With MEAM (force field), we obtain for MnFeNi in P3m1 a cell volume V of 35.24 Å³ and a number of formula units Z of 1.
With SevenNet-l3i5 (machine-learned potential), we obtain for HfZr3O8 in Pmmm a cell volume V of 135.1 Å³ and a number of formula units Z of 1.
Calculations on Cs6NbSb3 in P21/m with r2SCAN+rVV10 yield a cell volume V of 894.0 Å³, a number of atoms in the cell of 20 and a volume per atom of 44.70 Å³.
Calculations on NbRu2Al in P4/mmm with revTPSS yield a cell volume V of 58.14 Å³ and a number of atoms in the cell of 4.
Calculations on TaTiSb in P4/nmm with HSE yield a cell volume V (6 atoms) of 111.4 Å³ and a volume per atom of 18.57 Å³.
With r2SCAN+U, we obtain for Rb2Co2O5 in Fdd2 a cell volume V (72 atoms) of 1282 Å³.
With GGA-PBEsol, we obtain for Nb6AlGa in Pm-3 a cell volume V of 135.1 Å³ and a number of formula units Z of 1.
With GGA-PBEsol, we obtain for MgAg2Zn in P4/mmm a cell volume V of 65.18 Å³ and a number of formula units Z of 1.
With CHGNet 0.3.0 (machine-learned potential), we obtain for CsCl-type ZrCo a cell volume V (2 atoms) of 32.59 Å³.
With r²SCAN, we obtain for Na2LiAgCl4 in Imma a cell volume V of 664.3 Å³ and a number of atoms in the cell of 32.
Calculations on LiCN in Pnma with r²SCAN yield a cell volume V of 209.3 Å³ and a number of atoms in the cell of 12.
With r²SCAN, we obtain for HfZrRu2Bi2 in P-4m2 a cell volume V of 131.8 Å³ and a number of formula units Z of 1.
Calculations on MgRhZn in Imma with WC yield a cell volume V (12 atoms) of 185.5 Å³.
Calculations on Ta11Cr in Cmmm with r²SCAN yield a cell volume V (24 atoms) of 421.7 Å³.
With OFR2, we obtain for Sn3TeSeI2 in Cm a cell volume V (14 atoms) of 488.4 Å³.
Calculations on alpha-SnSe in Pnma with LDA yield a cell volume V of 205.1 Å³ and a number of atoms in the cell of 8.
With HSE, we obtain for Na4CdAs2 in R-3m a cell volume V (hexagonal axes) of 602.4 Å³ and a number of formula units Z of 3.
Calculations on AgBO2 in C2/c with rVV10 yield a cell volume V of 200.3 Å³ and a number of formula units Z of 4.
With r²SCAN, we obtain for Ag6Re2O8TeSe in P21 a cell volume V of 773.6 Å³ and a number of atoms in the cell of 36.
Calculations on V4TaC5 in I4/mmm with MACE-MPA-0 (machine-learned potential) yield a cell volume V of 190.6 Å³ and a number of formula units Z of 2.
Calculations on ScSe in Cmcm with r2SCAN+rVV10 yield a cell volume V of 179.4 Å³ and a number of formula units Z of 4.
Calculations on Ag3SI in R32 with GGA-PBE yield a cell volume V (hexagonal axes, 15 atoms) of 371.7 Å³.
With r²SCAN, we obtain for Co2IrAl4 in R-3m a cell volume V (hexagonal axes) of 280.8 Å³, a number of atoms in the cell of 21 and a volume per atom of 13.37 Å³.
Calculations on ZrNi4Rh in F-43m with r²SCAN yield a cell volume V of 302.4 Å³ and a number of formula units Z of 4.